Calculated properties

beta-Si3N4 in P6_3/m was studied in r2SCAN+rVV10, where its conventional cell volume (Z = 2) equals 145.2 Å³.